DFT results

Q: What does r2SCAN meta-GGA give for Ti2V3Mo4 in P-3m1?
A: The Bader volume averaged over Ti sites is 10.2 Å3, the Bader volume averaged over V sites is 12.1 Å3 and the Bader volume averaged over Mo sites is 19.3 Å3.

Task: estimate the r2SCAN meta-GGA result for GaPdSb in P4$_{2}$/mmc.
Answer: Bader volume averaged over Pd sites 20.1 Å3, Bader volume averaged over Ga sites 17.7 Å3 and Bader volume averaged over Sb sites 24.3 Å3